Computed values

Cu2GeO4 (I-42m)
functional: SevenNet-l3i5 (machine-learned potential)
remark: doubtful: it relaxed to a cell whose proportions differ from the given one's by over 8%
conventional cell volume: 174.5 Å³
number of formula units Z: 2
volume per atom: 12.47 Å³

Ti4Ru3Zn (Pmmm)
functional: r²SCAN
conventional cell volume (8 atoms): 116.8 Å³
volume per atom: 14.60 Å³

CaPtN (P4_2/mmc)
functional: GGA-PBEsol
conventional cell volume (6 atoms): 98.69 Å³
volume per atom: 16.45 Å³

ZrSn4S2Se8 (Cm)
functional: SevenNet-0+D3(BJ) (machine-learned potential)
conventional cell volume (30 atoms): 733.9 Å³

TiSiC2 (P63mc)
functional: GGA-PBEsol
conventional cell volume: 92.45 Å³
number of atoms in the cell: 8

Ge2Bi2Te5 (P1)
functional: GGA-PBEsol
conventional cell volume: 281.9 Å³
number of atoms in the cell: 9

Zr3RuB7 (Cmcm)
functional: r²SCAN
conventional cell volume (Z = 4): 455.4 Å³

Ca2NiGa3 (Cm)
functional: r²SCAN
conventional cell volume: 238.0 Å³
number of formula units Z: 2

Ni7Co (R-3m)
functional: EAM (force field)
conventional cell volume (hexagonal axes): 265.3 Å³
number of atoms in the cell: 24
volume per atom: 11.05 Å³

tiemannite (mercury selenide)
functional: OFR2
conventional cell volume (Z = 4): 231.6 Å³
volume per atom: 28.95 Å³

LaYCu2Ge2 (P-3m1)
functional: r²SCAN
conventional cell volume (6 atoms): 123.0 Å³

Cs2TeCl4I2 (I4/m)
functional: r²SCAN
conventional cell volume (Z = 2): 680.2 Å³